Computed values

We ran r²SCAN on orthorhombic Gd6Co2Al (space group Immm) and found that its minimum Co–Co interatomic distance is 2.20 Å, its nearest-neighbour bond length d(Gd–Co) is 2.79 Å and its nearest-neighbour bond length d(Gd–Al) is 3.07 Å.

When CuInSb2S5 (space group Cmc21) is calculated with r²SCAN, the nearest-neighbour bond length d(Cu–S) is 2.28 Å, the nearest-neighbour bond length d(In–S) is 2.50 Å and the nearest-neighbour bond length d(Sb–S) is 2.56 Å.

We ran r²SCAN on orthorhombic K2Zn2Be2Si3O11 (space group Imma) and found that its nearest-neighbour bond length d(Be–O) is 1.59 Å, its nearest-neighbour bond length d(Si–O) is 1.60 Å, its nearest-neighbour bond length d(Zn–O) is 1.94 Å and its nearest-neighbour bond length d(K–O) is 2.63 Å.

When monoclinic LaNiPuS4 (space group P2_1/m) is calculated with r²SCAN, the nearest-neighbour bond length d(Ni–S) is 2.18 Å, the nearest-neighbour bond length d(Pu–S) is 2.78 Å and the nearest-neighbour bond length d(La–S) is 2.86 Å.